DFT results

ReTcZn (space group I4mm) | r²SCAN | total magnetic moment 0.00 μB per formula unit
Ir2Ni10CuAu3 (space group Pmmm) | r²SCAN (remark: doubtful; another spin order may be lower) | total magnetic moment 8.50 μB per formula unit
TiCrSb2 (space group P-3m1) | r²SCAN (remark: doubtful; another spin order may be lower) | total magnetic moment 1.86 μB per formula unit
Cu2Ti5Nb4O21 (space group C2, monoclinic) | HSE | total magnetic moment 0.00 μB per formula unit